First-principles data

compound; symmetry; theory; result
rhombohedral CoNiTe2; R-3m, rhombohedral; PET-OMat-S (machine-learned potential); conventional cell volume (hexagonal axes, 12 atoms) 221.7 Å³
hexagonal AgMnS2; P6_3/mmc, hexagonal; MACE-MPA-0 (machine-learned potential); "conventional cell volume 146.5 Å³; number of atoms in the cell 8"